DFT results

Calculations on LaCoSi3 (lanthanum cobalt silicide) [#107] with DFT-r2SCAN yield a La 5d orbital occupancy per atom of 2.4, an occupied La 5d band center relative to the Fermi level of -3.50 eV, a La 4f orbital occupancy per atom of 0.2, an occupied La 4f band center relative to the Fermi level of -1.96 eV, a Co 3d orbital occupancy per atom of 8.0 and an occupied Co 3d band center relative to the Fermi level of -1.99 eV. With r²SCAN+U shifted to the HSE06 gap, we obtain for Pb2MnPuO6 (lead manganese plutonium oxide) [#12] a refractive index at 589 nm at 41° to the c axis of 2.36, a refractive index at 589 nm in a direction 40° from the b axis of 2.48 and a refractive index at 589 nm in a direction 18° from the a axis of 2.62.